DFT results

[r²SCAN+rVV10] Fm-3m Ir(111) on P42/mnm Bi2MgO6(101): shortest nearest-neighbor distance across the interface = 1.92 angstrom, dipole-induced potential shift at the interface = -0.58 eV
[r²SCAN+rVV10] VP(10-10) on Ba3P4(100): shortest nearest-neighbor distance across the interface = 2.23 angstrom, dipole-induced potential shift at the interface = 1.62 eV
[r²SCAN+rVV10] Fm-3m Ag(110) on Pnma LaRhO3(001): shortest nearest-neighbor distance across the interface = 2.10 angstrom, dipole-induced potential shift at the interface = -0.29 eV
[r²SCAN+rVV10] Ta2Ni(101) on CuInTe2(103): shortest nearest-neighbor distance across the interface = 2.33 angstrom, dipole-induced potential shift at the interface = -0.54 eV
[r²SCAN+rVV10] Fm-3m ScS(100) on Pm-3m TlCl(100): shortest nearest-neighbor distance across the interface = 3.08 angstrom
[r²SCAN+rVV10] WC(10-10) on HoNiSb(100): shortest nearest-neighbor distance across the interface = 1.95 angstrom, dipole-induced potential shift at the interface = 1.73 eV
[r²SCAN+rVV10] I-42d SiO2(100) on R-3 CaMgC2O6(10-14): shortest nearest-neighbor distance across the interface = 1.69 angstrom
[r²SCAN+rVV10] Al(111) on Sc2S3(001): shortest nearest-neighbor distance across the interface = 2.43 angstrom, dipole-induced potential shift at the interface = -0.169 eV
[r²SCAN+rVV10] Nb2B3(010) on KTaO3(110): shortest nearest-neighbor distance across the interface = 1.94 angstrom, dipole-induced potential shift at the interface = -0.261 eV
[r²SCAN+rVV10] Nb5B6(010) on CsBr(110): shortest nearest-neighbor distance across the interface = 2.86 angstrom, dipole-induced potential shift at the interface = 2.96 eV
[r²SCAN+rVV10] Co2FeAl(110) on cubic GaN(110): shortest nearest-neighbor distance across the interface = 1.95 angstrom, dipole-induced potential shift at the interface = 0.264 eV
[r²SCAN+rVV10] AlB2-type YSi2(10-10) on NdN(100): shortest nearest-neighbor distance across the interface = 1.76 angstrom, dipole-induced potential shift at the interface = 1.76 eV
[r²SCAN+rVV10] NiAl(111) on InSe(0001) (P63/mmc): shortest nearest-neighbor distance across the interface = 2.28 angstrom, dipole-induced potential shift at the interface = 0.0390 eV
[r²SCAN+rVV10] C2/m Ni3Sn4(100) on R-3m B6As(01-12): shortest nearest-neighbor distance across the interface = 2.13 angstrom
[r²SCAN+rVV10] TaO2(110) on InP(110): shortest nearest-neighbor distance across the interface = 1.71 angstrom, dipole-induced potential shift at the interface = -0.267 eV
[r²SCAN+rVV10] CoAl(111) on CaH2(001): shortest nearest-neighbor distance across the interface = 1.56 angstrom, dipole-induced potential shift at the interface = 2.15 eV
[r²SCAN+rVV10] Mo(110) on BiOCl(001): shortest nearest-neighbor distance across the interface = 2.52 angstrom
[r²SCAN+rVV10] Cu3VS4(100) on Cu3TaS4(100): shortest nearest-neighbor distance across the interface = 2.28 angstrom
[r²SCAN+rVV10] P3121 GeO2(10-10) on R-3m Al4C3(0001): shortest nearest-neighbor distance across the interface = 1.81 angstrom, dipole-induced potential shift at the interface = 1.57 eV
[r²SCAN+rVV10] C2/m Ni3Sn4(001) on C2/m Gd3BiO3(100): shortest nearest-neighbor distance across the interface = 1.99 angstrom, dipole-induced potential shift at the interface = 1.58 eV
[r²SCAN+rVV10] Cmcm CrB(111) on P-1 Mg2V2O7(001): shortest nearest-neighbor distance across the interface = 2.03 angstrom, dipole-induced potential shift at the interface = 0.60 eV
[r²SCAN+rVV10] Fd-3m MgAl2O4(100) on Pnnm FeAs2(101): shortest nearest-neighbor distance across the interface = 1.97 angstrom
[r²SCAN+rVV10] Zr3Te(100) on tetragonal PbTiO3(100): shortest nearest-neighbor distance across the interface = 2.21 angstrom, dipole-induced potential shift at the interface = -0.249 eV
[r²SCAN+rVV10] TiIr3(110) on BaCu2S2(100): shortest nearest-neighbor distance across the interface = 2.34 angstrom, dipole-induced potential shift at the interface = 0.333 eV
[r²SCAN+rVV10] BaNbO3(111) on Tl2BeF4(100): shortest nearest-neighbor distance across the interface = 2.08 angstrom, dipole-induced potential shift at the interface = 0.688 eV
[r²SCAN+rVV10] ZrB12(110) on Gd2Sn2O7(110): shortest nearest-neighbor distance across the interface = 1.36 angstrom, dipole-induced potential shift at the interface = 0.24 eV
[r²SCAN+rVV10] Immm Nb3B4(001) on P42/mnm MgF2(110): shortest nearest-neighbor distance across the interface = 2.17 angstrom, dipole-induced potential shift at the interface = -0.04 eV
[r²SCAN+rVV10] Pm-3m ZrIr3(111) on P3121 GeO2(10-10): shortest nearest-neighbor distance across the interface = 2.10 angstrom
[r²SCAN+rVV10] VN(100) on ZnSe(110), lattice match 2: shortest nearest-neighbor distance across the interface = 2.11 angstrom, dipole-induced potential shift at the interface = -0.870 eV
[r²SCAN+rVV10] P-43m Cu3NbS4(110) on F-43m GaN(110): shortest nearest-neighbor distance across the interface = 1.88 angstrom
[r²SCAN+rVV10] Pt5Se4(001) on Te3SeO8(001): shortest nearest-neighbor distance across the interface = 2.60 angstrom, dipole-induced potential shift at the interface = 0.57 eV
[r²SCAN+rVV10] LaCd(111) on TiO2(101) (P42/mnm): shortest nearest-neighbor distance across the interface = 2.27 angstrom, dipole-induced potential shift at the interface = -2.18 eV